{"formula": "monoclinic SiAs", "sg": "C2/m", "case": "Sn on As's site, site 4i at 0.04 0 0.32, in the growth that favours it most", "xc": "r2SCAN+rVV10 with HSE06 band edges", "defect formation energy at the valence band maximum (q = 0) [eV]": 1.57, "defect formation energy at the valence band maximum (q = -1) [eV]": 1.65}
{"formula": "γ-GeSe4Sr2", "case": "Dy incorporated on the Sr sublattice (Dy_{Sr}), 4a site, fractional coordinates 0, 0, 0, growth limit where the defect forms most readily", "xc": "r2SCAN+rVV10 with HSE06 band edges", "defect formation energy at the valence band maximum (q = +1) [eV]": -0.79, "defect formation energy at the valence band maximum (q = -1) [eV]": 3.88}
{"formula": "K4Na2Si6O15", "sg": "C2/c", "case": "interstitial K, in the growth that favours it most", "xc": "r2SCAN with HSE06 band edges", "remark": "further charges may be stable", "defect formation energy at the valence band maximum (q = +1) [eV]": -3.47}
{"formula": "Bi2Mg4O9", "sg": "P-3c1", "case": "Al on Mg's site, site 4d at 1/3 2/3 0.02, in equilibrium with the phases into which the crystal would decompose", "xc": "r2SCAN with HSE06 band edges", "remark": "further charges may be stable", "defect formation energy at the valence band maximum (q = +1) [eV]": -1.59}
{"formula": "triclinic Bi4P6Se18", "sg": "P-1", "case": "N incorporated on the Se sublattice (N_{Se}), 2i site at (0.3, 0.19, 0.24), under the growth conditions most favorable for the defect", "xc": "r2SCAN+rVV10 with HSE06 band edges", "remark": "further charges may be stable", "defect formation energy at the valence band maximum (q = +3) [eV]": 2.92, "defect formation energy at the valence band maximum (q = 0) [eV]": 2.56, "defect formation energy at the valence band maximum (q = -1) [eV]": 2.89}
{"formula": "β-magnesium diphosphate", "case": "O self-interstitial (O_{i}), at the chemical potential limit most favorable to the defect", "xc": "r2SCAN with HSE06 band edges", "defect formation energy at the valence band maximum (q = +2) [eV]": 1.90, "defect formation energy at the valence band maximum (q = +1) [eV]": 2.21, "defect formation energy at the valence band maximum (q = 0) [eV]": 3.23, "defect formation energy at the valence band maximum (q = -1) [eV]": 6.08, "defect formation energy at the valence band maximum (q = -2) [eV]": 9.07}
{"formula": "tetragonal Bi4Hf3Ni4", "sg": "I-42m", "case": "O incorporated on the Bi sublattice (O_{Bi}), Wyckoff 4c, x = 0, y = 0.5, z = 0, in the chemical potential limit that most favors the defect", "xc": "r2SCAN with HSE06 band edges", "remark": "further charges may be stable", "defect formation energy at the valence band maximum (q = +1) [eV]": 5.43, "defect formation energy at the valence band maximum (q = 0) [eV]": 5.39, "defect formation energy at the valence band maximum (q = -1) [eV]": 5.78, "defect formation energy at the valence band maximum (q = -2) [eV]": 6.53, "defect formation energy at the valence band maximum (q = -3) [eV]": 7.48}
{"formula": "LiNbO3-type zinc metatitanate", "case": "O self-interstitial (O_{i}), at the chemical potential limit most favorable to the defect", "xc": "r2SCAN with HSE06 band edges", "defect formation energy at the valence band maximum (q = +2) [eV]": 1.48, "defect formation energy at the valence band maximum (q = +1) [eV]": 2.10, "defect formation energy at the valence band maximum (q = 0) [eV]": 3.32, "defect formation energy at the valence band maximum (q = -1) [eV]": 5.96, "defect formation energy at the valence band maximum (q = -2) [eV]": 7.99}
{"formula": "Cu3PSe2S2", "sg": "Pmn21", "case": "S vacancy, in the growth that favours it most", "xc": "r2SCAN with HSE06 band edges", "defect formation energy at the valence band maximum (q = 0) [eV]": 1.27}
{"formula": "cubic Mg6O8Zr", "sg": "Fm-3m", "case": "antisite Mg on the Zr sublattice (Mg_{Zr}), at the chemical potential limit most favorable to the defect", "xc": "r2SCAN with HSE06 band edges", "remark": "further charges may be stable; The perfect crystal gains by a distortion that a defect or a carrier set off in another calculation, so it is probably unstable at 0 K, and these numbers are for the undistorted form", "defect formation energy at the valence band maximum (q = -1) [eV]": 3.00, "defect formation energy at the valence band maximum (q = -2) [eV]": 5.32}
{"formula": "Ba4Ga2O7", "sg": "P21/c", "case": "C on O's site, site 2a at 0 0 0, in the growth that favours it most", "xc": "r2SCAN with HSE06 band edges", "defect formation energy at the valence band maximum (q = -1) [eV]": 6.33, "defect formation energy at the valence band maximum (q = -2) [eV]": 10.13}
{"formula": "tetragonal Ba4Sb4Ti", "sg": "P4_2/nmc", "case": "La incorporated on the Ba sublattice (La_{Ba}), at the chemical potential limit most favorable to the defect", "xc": "r2SCAN+rVV10 with HSE06 band edges", "defect formation energy at the valence band maximum (q = +1) [eV]": 0.04, "defect formation energy at the valence band maximum (q = 0) [eV]": 0.80, "defect formation energy at the valence band maximum (q = -1) [eV]": 2.00}
{"formula": "Mg2C", "sg": "Fm-3m", "case": "Si on C's site, in the growth that favours it most", "xc": "r2SCAN with HSE06 band edges", "remark": "further charges may be stable", "defect formation energy at the valence band maximum (q = 0) [eV]": 1.37}
{"formula": "orthorhombic ordered Sn0.5Ge0.5O2", "sg": "Cmmm", "case": "Al incorporated on the Ge sublattice (Al_{Ge}), at the chemical potential limit most favorable to the defect", "xc": "r2SCAN with HSE06 band edges", "remark": "further charges may be stable", "defect formation energy at the valence band maximum (q = +1) [eV]": 2.32, "defect formation energy at the valence band maximum (q = 0) [eV]": 1.51, "defect formation energy at the valence band maximum (q = -1) [eV]": 2.42}
{"formula": "cubic ordered Mg0.75Zn0.25Se", "sg": "P-43m", "case": "Al incorporated on the Mg sublattice (Al_{Mg}), at the chemical potential limit most favorable to the defect", "xc": "r2SCAN+rVV10 with HSE06 band edges", "defect formation energy at the valence band maximum (q = +1) [eV]": -2.08, "defect formation energy at the valence band maximum (q = 0) [eV]": 1.11, "defect formation energy at the valence band maximum (q = -1) [eV]": 4.79}
{"formula": "cubic Be3Se4Zn", "sg": "P-43m", "case": "interstitial H (H_{i}), at the chemical potential limit most favorable to the defect", "xc": "r2SCAN with HSE06 band edges", "defect formation energy at the valence band maximum (q = +1) [eV]": 0.96, "defect formation energy at the valence band maximum (q = -1) [eV]": 4.01}
{"formula": "monoclinic O9Te2V2", "sg": "P2_1/c", "case": "Cl incorporated on the O sublattice (Cl_{O}), crystallographic site 4e at (0.19, 0.64, 0.95), synthesis conditions most favoring the defect", "xc": "r2SCAN with HSE06 band edges", "defect formation energy at the valence band maximum (q = +1) [eV]": -0.77, "defect formation energy at the valence band maximum (q = 0) [eV]": 1.38}
{"formula": "tetragonal Ga2GeMgN4", "sg": "I-42m", "case": "Ga-site vacancy (V_{Ga}), at the chemical potential limit most favorable to the defect", "xc": "r2SCAN with HSE06 band edges", "defect formation energy at the valence band maximum (q = +2) [eV]": 5.50, "defect formation energy at the valence band maximum (q = +1) [eV]": 6.59, "defect formation energy at the valence band maximum (q = -2) [eV]": 10.98, "defect formation energy at the valence band maximum (q = -3) [eV]": 13.74}
{"formula": "Hg3Se2Cl2", "sg": "I213", "case": "Hg on Se's site, in the growth that favours it most", "xc": "r2SCAN+rVV10 with HSE06 band edges", "defect formation energy at the valence band maximum (q = -4) [eV]": 12.34}
{"formula": "orthorhombic B2CsNbO6", "sg": "Pmn2_1", "case": "interstitial H (H_{i}), at the chemical potential limit most favorable to the defect", "xc": "r2SCAN with HSE06 band edges", "defect formation energy at the valence band maximum (q = +1) [eV]": -2.53, "defect formation energy at the valence band maximum (q = 0) [eV]": 1.13, "defect formation energy at the valence band maximum (q = -1) [eV]": 5.39}
{"formula": "monoclinic Ca3Ge2P4", "sg": "P2_1/c", "case": "Se incorporated on the P sublattice (Se_{P}), crystallographic site 4e at (0.0, 0.56, 0.75), synthesis conditions most favoring the defect", "xc": "r2SCAN with HSE06 band edges", "defect formation energy at the valence band maximum (q = +1) [eV]": 0.12, "defect formation energy at the valence band maximum (q = -1) [eV]": 2.72}
{"formula": "chalcopyrite copper gallium telluride", "sg": "I-42d", "case": "interstitial H (H_{i}), at the chemical potential limit most favorable to the defect", "xc": "r2SCAN+rVV10 with HSE06 band edges", "defect formation energy at the valence band maximum (q = +1) [eV]": 1.54, "defect formation energy at the valence band maximum (q = 0) [eV]": 2.28, "defect formation energy at the valence band maximum (q = -1) [eV]": 2.62, "defect formation energy at the valence band maximum (q = -2) [eV]": 4.43}
{"formula": "CdZnTe2", "sg": "P-4m2", "case": "interstitial Te, in the growth that favours it most", "xc": "r2SCAN+rVV10 with HSE06 band edges", "defect formation energy at the valence band maximum (q = +2) [eV]": 1.59, "defect formation energy at the valence band maximum (q = +1) [eV]": 1.54, "defect formation energy at the valence band maximum (q = 0) [eV]": 1.78, "defect formation energy at the valence band maximum (q = -1) [eV]": 3.87, "defect formation energy at the valence band maximum (q = -2) [eV]": 6.01}
{"formula": "LuBi(BO3)2", "sg": "R-3", "case": "Sn on Bi's site, in the growth that favours it most", "xc": "r2SCAN with HSE06 band edges", "defect formation energy at the valence band maximum (q = +1) [eV]": -1.24, "defect formation energy at the valence band maximum (q = 0) [eV]": 1.95, "defect formation energy at the valence band maximum (q = -1) [eV]": 4.40}